{"compound": "ordered WGe₀.₂₅Si₁.₇₅", "space_group": "P4mm, tetragonal", "method": "MS-PBEl", "volume of the conventional unit cell (12 atoms) [Å³]": 163.6}
{"compound": "VTiTa₂O₈", "space_group": "Cmmm, orthorhombic", "method": "r²SCAN", "volume of the conventional unit cell (Z = 2) [Å³]": 268.5, "volume per atom [Å³]": 11.19}
{"compound": "HfCSi2Te8", "space_group": "P3m1", "method": "rev-vdW-DF2", "volume of the conventional unit cell (12 atoms) [Å³]": 676.4}
{"compound": "Ge6SnSi3C6", "space_group": "Pm", "method": "HSE", "volume of the conventional unit cell [Å³]": 223.8, "number of formula units Z": 1}
{"compound": "GaSc₃O", "space_group": "Pm-3m, cubic", "method": "r²SCAN", "volume of the conventional unit cell (Z = 1) [Å³]": 81.55, "volume per atom [Å³]": 16.31}
{"compound": "Na₂Sb₂O₃Se", "space_group": "Imm2, orthorhombic", "method": "GGA-PBE", "volume of the conventional unit cell [Å³]": 322.1, "number of formula units Z": 2, "volume per atom [Å³]": 20.13}
{"compound": "MnFeO3", "space_group": "P21", "method": "r2SCAN+U", "volume of the conventional unit cell (40 atoms) [Å³]": 430.4}
{"compound": "Mn₂Fe₃WP₆O₂₄", "space_group": "R3, rhombohedral", "method": "r2SCAN+U", "volume of the conventional unit cell (hexagonal axes, Z = 3) [Å³]": 1347}